formula, symmetry, system, functional, energy relative to the P63/mmc structure [meV/atom]
titania, P6_222, starting from the P6222 structure, Buckingham (force field), 13.80